[HSE06] trigonal Ag1 Cl9 K3 Ni2 (#164): computed band gap = 0.00 eV